Simulation summary

- Cu5AuZn2 (Pbam): r2SCAN meta-GGA dNN(Cu–Zn) 2.52 Å, first-neighbor distance r(Cu–Cu) 2.54 Å, dNN(Cu–Au) 2.62 Å
- Ni3Rh4 (Immm): r2SCAN meta-GGA reflectivity for light of wavelength 450 nm 72 %, reflectivity for light of wavelength 550 nm 73 %, reflectivity for light of wavelength 633 nm 74 %, reflectivity for light of wavelength 650 nm 74 %